Simulation summary

triclinic FeLiMo2O8 [P-1, no. 2] / r2SCAN / net moment: 0.00 μB/formula unit